First-principles data

monoclinic SnPb5S2Se4 [C2/m]; HSE06 (remark: doubtful: it includes the strain energy of another functional's geometry); alloy formation enthalpy from the Immm parent compounds Pb3SSe2 and Sn3SSe2 8.344 meV per atom
MoSi2-type Ti2Pd [I4/mmm], -2.25% uniaxial strain along [100], other dimensions held; PBEsol; electronic DOS in a window of about ±0.2 eV centered on the Fermi energy 0.633 states/eV per atom; avg. Fermi velocity vF 4.071 10⁵ m/s; E_strained − E_unstrained 6.854 meV per atom; uniaxial tensile stress (negative in compression) -5.766 GPa
hexagonal Re7B3 [P6_3mc]; r2SCAN; intensity reflection coefficient at 450 nm 53 %; intensity reflection coefficient at 550 nm 57 %; intensity reflection coefficient at 633 nm 60 %; intensity reflection coefficient at 650 nm 60 %
monoclinic Zr2O(AsO4)2 [C2/m]; r2SCAN; bulk modulus K 76 GPa
LiAgPtF6 [P-31c]; r2SCAN+SOC; SOC-induced valence-band spin splitting 0.00 meV; spin-splitting parameter α of the valence band 0.00 eV Å; energy separation of the spin-split conduction bands 0.00 meV; spin-splitting coefficient αCB 0.00 eV Å
tetragonal Pd5Au4In [P4/mmm]; r2SCAN; calculated VBM–CBM gap 0.0 eV
tetragonal LaBiO2Te [I4mm], electrons in the conduction band; HSE06+SOC; maximum power factor divided by relaxation time at 300 K with a Seebeck coefficient magnitude of at least 100 μV/K 2.6 ×10¹⁰ W/(m K² s)
tetragonal Ga3B2Bi5 [I-4m2]; PBEsol; minimum optical phonon frequency ω_min at the Γ point (imaginary modes negative) 26.96 cm^-1
orthorhombic Ta3CP [Cmcm]; r2SCAN; electric field gradient Vzz at C -1.19 ×10²¹ V/m²; asymmetry parameter of the electric field gradient at C 0.35; electric field gradient Vzz at P -2.64 ×10²¹ V/m²; asymmetry parameter of the electric field gradient at P 0.90
orthorhombic PuCl2F2 [Cmmm]; r2SCAN+rVV10; formation energy -2.9 eV per atom
amorphous Al1O1.29N0.14 on GaSb; dielectric-dependent PBE0 (remark: a learned potential made the glass; this method failed its lab check); calculated electronic band gap of the insulating layer 6.480 eV
Pb2SeS [C2/m]; GAM; formation energy -0.4 eV per atom
trigonal LaYCN2O2 [P3m1], under 5 GPa pressure; SevenNet-l3i5 (machine-learned potential); V/N 15 A^3/atom
ScCo [Pm-3m], Hf substituting for Sc, 1 in 16; SCAN+rVV10 (remark: doubtful: it includes the strain energy of another functional's geometry); substitution energy E_sub -0.6 eV
cubic CaPd3Ti4O12 [Im-3]; r2SCAN; conduction-band density-of-states effective mass 3.5 m0; effective DOS Nc (T = 300 K) 1.6e+20 cm⁻³; energy offset of the second conduction band from the first 0.00 eV; effective mass (holes) 5.8 m0; hole density-of-states effective mass 8.8 m0; Nv at 300 K 6.6e+20 cm⁻³
orthorhombic BaSrGa3 [Cmcm]; r2SCAN; shortest Ga–Ga distance 2.49 Å; nearest-neighbour Ba–Ga distance 3.45 Å; nearest-neighbour Sr–Ga distance 3.45 Å